Simulation summary

We ran DFT-r2SCAN on Sc3BO6 (space group Cmc21) (at 600 K) and found that its cubic-to-harmonic force ratio in percent at classical thermal displacements is 17, its four-phonon share of heat-carrying phonon scattering in per cent is 11 and its percent of lattice heat conduction due to interband phonon tunneling is 30.

When Hf2N2S (space group P63/mmc) (at 300 K) is calculated with DFT-r2SCAN, the cubic-to-harmonic force ratio in percent at classical thermal displacements is 13, the four-phonon share of heat-carrying phonon scattering in per cent is 4 and the percent of lattice heat conduction due to interband phonon tunneling is 0.00.

When Ta2Si (space group I4/mcm) (at 600 K) is calculated with DFT-r2SCAN, the cubic-to-harmonic force ratio in percent at classical thermal displacements is 15, the four-phonon share of heat-carrying phonon scattering in per cent is 27 and the percent of lattice heat conduction due to interband phonon tunneling is 0.00.

When MnCr2TeO8 (space group Cmmm) (at 300 K) is calculated with r²SCAN+U, the cubic-to-harmonic force ratio in percent at classical thermal displacements is 13, the four-phonon share of heat-carrying phonon scattering in per cent is 4 and the percent of lattice heat conduction due to interband phonon tunneling is 1.

When LiSiON (space group Pca21) (at 300 K) is calculated with DFT-r2SCAN, the cubic-to-harmonic force ratio in percent at classical thermal displacements is 14, the four-phonon share of heat-carrying phonon scattering in per cent is 5 and the percent of lattice heat conduction due to interband phonon tunneling is 2.

We ran DFT-r2SCAN on BaGa4O7 (space group P63/m) (at 600 K) and found that its cubic-to-harmonic force ratio in percent at classical thermal displacements is 23, its four-phonon share of heat-carrying phonon scattering in per cent is 11 and its percent of lattice heat conduction due to interband phonon tunneling is 18.

We ran DFT-r2SCAN on B2 FeCo (at 600 K) and found that its cubic-to-harmonic force ratio in percent at classical thermal displacements is 16, its four-phonon share of heat-carrying phonon scattering in per cent is 32 and its percent of lattice heat conduction due to interband phonon tunneling is 0.00.

We ran DFT-r2SCAN on warwickite-type MgGaO(BO3) (at 300 K) and found that its cubic-to-harmonic force ratio in percent at classical thermal displacements is 13, its four-phonon share of heat-carrying phonon scattering in per cent is 6 and its percent of lattice heat conduction due to interband phonon tunneling is 6.